Simulation summary

crystal; space group; case; functional; result
Cr2MnRu; Pmmm; 99Ru Mössbauer spectrum; r²SCAN; "Ru Mössbauer isomer shift with respect to ruthenium metal -0.05 mm/s; quadrupolar coupling constant at the Ru nucleus -0.14 mm/s; EFG Vzz (Ru) -1.80 ×10²¹ V/m²; EFG asymmetry parameter η at the Ru site 0.72"
orthorhombic RuSi; Pnma; -; r²SCAN; average interband ε₂ between 800 and 2500 nm 16